Calculated properties

| formula | space group | theory | mean bond length between the Pb site and its 6 nearest neighbours [Å] |
|---|---|---|---|
| Y2Co2RhPb | C2/m | DFT (PBEsol) | 2.620 |